DFT results

We ran r2SCAN on rhombohedral NiCoGe2Si2 (No. 166) and found that its average volume per atom is 13.7 Å³ per atom.
We ran HSE06 on C on O's site next to Ti on Ga's site in beta-Ga2O3 (C2/m) (remark: the host may rearrange around C_O–Ti_Ga(+5); C_O–Ti_Ga(+5) may not be converged) and found that its transition level (3+/5+) above E_v is 1.75 eV and its transition level (3+/5+) below E_c is 2.44 eV.
We ran r2SCAN on Sc4NiZn2Ga (R-3m) and found that its number of 3d electrons per scandium atom in filled states is 2.0, its occupied Sc 3d band center relative to the Fermi level is -1.79 eV, its number of 3d electrons per nickel atom in filled states is 8.8, its occupied Ni 3d band center relative to the Fermi level is -2.03 eV, its number of 3d electrons per zinc atom in filled states is 9.9 and its occupied Zn 3d band center relative to the Fermi level is -7.42 eV.
We ran r²SCAN+rVV10 on tetragonal MnKAs (No. 129) and found that its modulus of the manganese nuclear quadrupole coupling e²Qq/h is 17.5 MHz, its frequency of the uppermost Mn NQR line is 5.25 MHz, its principal component of the electric field gradient at the arsenic site is 0.016 ×10²¹ V/m², its As-site field-gradient asymmetry parameter is 0.00, its modulus of the arsenic nuclear quadrupole coupling e²Qq/h is 0.119 MHz and its frequency of the uppermost As NQR line is 0.059 MHz.
We ran HSE06 with spin–orbit coupling on hole-type charge carriers in monoclinic NbCuO3 (No. 14) and found that its thermoelectric power at 900 K and a carrier density of 1e+18 cm⁻³ is 820 uV/K, its thermoelectric power at 900 K and a carrier density of 1e+19 cm⁻³ is 622 uV/K, its thermoelectric power at 900 K and a carrier density of 1e+20 cm⁻³ is 424 uV/K and its thermoelectric power at 900 K and a carrier density of 1e+21 cm⁻³ is 226 uV/K.
We ran r²SCAN with HSE06 band edges on O vacancy in Ba2InGaO5 (Imma) (site 8g at 0.25 0.01 0.25, in the growth that favours it most) (remark: further charges may be stable) and found that its formation energy at the VBM for charge state +2 is -2.79 eV, its formation energy at the VBM for charge state +1 is -0.85 eV and its formation energy at the VBM for charge state 0 is 1.35 eV.
We ran HSE06 on RbLaPo2 (R-3m) and found that its computed lowest direct bandgap is 2.56 eV, its computed electronic band gap E_g with SOC included is 1.14 eV and its computed smallest same-k valence-to-conduction gap with SOC is 1.91 eV.
We ran r2SCAN on B20-type manganese monogermanide and found that its formation energy is -0.07 eV/atom.
When hexagonal Nb3B2As (No. 194) is calculated with r2SCAN, the optical dielectric constant (real part, 633 nm) is 8.9 and the imaginary permittivity ε″ at 633 nm is 20.
When rhombohedral ordered Cd0.5Zn0.5Se (No. 160) is calculated with r²SCAN+rVV10 and r²SCAN, the effective longitudinal optical phonon frequency is 28 meV.
When cubic Fe5Hf (No. 216) is calculated with HSE06, the lowest optical phonon frequency at Γ (imaginary shown as negative) is 156.0 1/cm.
We ran r2SCAN on tetragonal AlZn4Ag3La2 (No. 115) and found that its single-crystal elastic constant C11 is 100 GPa, its single-crystal elastic constant C12 is 55.3 GPa, its single-crystal elastic constant C13 is 71.7 GPa, its single-crystal elastic constant C33 is 92.3 GPa, its single-crystal elastic constant C44 is 24.7 GPa and its single-crystal elastic constant C66 is 6.5 GPa.
When SrMn2F6 (P-31m) is calculated with mBJ (remark: doubtful), the conduction-band effective mass is 6.51 m₀.
We ran r2SCAN on TiPt2Zn (Pmmn) and found that its reflectance at 450 nm is 51 %, its reflectance at 550 nm is 53 %, its reflectance at 633 nm is 56 % and its reflectance at 650 nm is 56 %.
We ran r²SCAN+D3(BJ)-ATM on rhombohedral TaLaBa2O6 (No. 148) (under biaxial strain of -2% in the (0001) plane) and found that its ε_s is 52.6. When unstrained Ba(La0.5Ta0.5)O3 (alloy) is measured, the static permittivity is 27.1 (ceramic, at 8.7 GHz).
We ran PBEsol on Mo3Mn (Cmmm) and found that its average volume per atom is 14.3 Å³ per atom.
We ran r²SCAN with HSE06 band edges on interstitial W in Zn2WO4 (C2/c) (remark: further charges may be stable) and found that its number of unpaired electrons in the +3 charge state is 1 and its number of unpaired electrons in the +2 charge state is 0.00.
We ran r2SCAN on tetragonal Ga7AgLa2 (No. 99) and found that its principal component of the electric field gradient at the silver site is -1.24 ×10²¹ V/m² and its Ag-site field-gradient asymmetry parameter is 0.00.
When tetragonal Am4LaN5 (No. 87) is calculated with HSE06, the computed E_g (one spin channel) is 1.63 eV.
We ran r2SCAN on the hexagonal RhScGe(11-21) surface (No. 189) (2 Ge termination above 2 Sc) and found that its work function φ is 4.10 eV.
We ran r2SCAN on tetragonal V2CuSi2 (No. 127) and found that its reflectance R at λ = 589 nm is 50.66 %, its refractive index at a wavelength of 589 nm is 2.996, its refractive index at a wavelength of 193 nm is 2.438 and its k at 193 nm is 2.039.
When orthorhombic C10H8N6Se2Zn (No. 64) is calculated with r²SCAN+rVV10 shifted to the HSE06 gap, the n_∞ is 1.87, the electronic part of the relative permittivity (ε_el) is 3.51, the refractive index at a wavelength of 589 nm is 1.94, the zero-frequency electronic birefringence Δn(0) is 0.361, the birefringence (λ = 589 nm) is 0.411 and the Abbe coefficient is 18.
We ran r2SCAN on K2NiF4-type AgCs2F4 (No. 139) and found that its wavelength of the reflectance dip is 610 nm and its R_min at the reflectivity dip is 3 %.
We ran r²SCAN with HSE06 band edges on V_In in monoclinic TaInSr2O6 (No. 12) (remark: further charges may be stable) and found that its double donor level (+/2+) above E_v is 1.22 eV, its double donor level (+/2+) below E_c is 4.50 eV, its transition level (3-/+) above E_v is 1.51 eV and its transition level (3-/+) below E_c is 4.21 eV.
We ran r2SCAN on tetragonal Bi4Pd15Sb (No. 123) and found that its computed electronic band gap E_g with SOC included is 0.00 eV.
When rhombohedral Si2As (No. 148) is calculated with HSE06+D3, the average volume per atom is 20.1 Å³ per atom.
When monoclinic PuCs4F7 (No. 12) is calculated with r2SCAN, the minimum Pu–F interatomic distance is 2.25 angstrom and the minimum Cs–F interatomic distance is 2.74 angstrom.
When Ba2TiO3F (P4/nmm) is calculated with r²SCAN+U, the maximum sphere-projected spin moment is 0.65 μB.
When monoclinic ZrTeS2 (No. 11) is calculated with r²SCAN and r²SCAN+rVV10, the electronic part of the relative permittivity (ε_el) is 14.1, the lattice contribution to the static dielectric constant is 9.95, the index of refraction (n) is 3.75, the birefringence is 2.093, the electronic zero-frequency reflectivity R(0) is 0.335 and the α_el is 18.1 Å³ per formula unit.
We ran r2SCAN on ZnS (P3m1) and found that its single-crystal elastic constant C11 is 129 GPa, its single-crystal elastic constant C12 is 59.7 GPa, its single-crystal elastic constant C13 is 45.0 GPa, its single-crystal elastic constant C33 is 148 GPa, its single-crystal elastic constant C44 is 30.4 GPa and its single-crystal elastic constant C14 is 0.0 GPa.
We ran r2SCAN on Ca2NBr (R-3m) (at 300 K) and found that its κ_ph ∥ a is 6.3 W/mK, its b-axis lattice thermal conductivity is 6.3 W/mK and its c-axis phonon thermal conductivity k_ph is 3.5 W/mK.
We ran r2SCAN on tetragonal IrRhTi4 (No. 123) and found that its number of 3d electrons per titanium atom in filled states is 2.9, its occupied Ti 3d band center relative to the Fermi level is -1.73 eV, its number of 4d electrons per rhodium atom in filled states is 8.3, its occupied Rh 4d band center relative to the Fermi level is -3.42 eV, its number of 5d electrons per iridium atom in filled states is 8.0 and its occupied Ir 5d band center relative to the Fermi level is -3.72 eV.